DFT-PBEsol gives orthorhombic CaLaSi₂H₂ (space group Amm2, orthorhombic) a magnetic moment of 0.00 μB per atom.
r2SCAN+U gives trigonal sodium molybdenum fluoride Na₂MoF₆ (space group P-31m, trigonal) a density of 3.52 g/cm³ and an energy above competing phases of 11 meV/atom.